First-principles data

Compound & Space group & Theory & Result \\
\hline
AgCd₂AlS₄ & Pmn2₁ & r2SCAN & unit cell volume (Z = 2) 373.0 Å³; volume per atom 23.31 Å³ \\
In₂Ga₃As₅ & C2 & MACE-MPA-0 (machine-learned potential) & unit cell volume (20 atoms) 521.6 Å³ \\
RuPt₂ & I4/mmm & PET-MAD-S 1.6 (machine-learned potential) & unit cell volume (6 atoms) 87.79 Å³; volume per atom 14.63 Å³ \\
ScNiGa₂ & Cmcm & r2SCAN & unit cell volume (Z = 4) 244.8 Å³ \\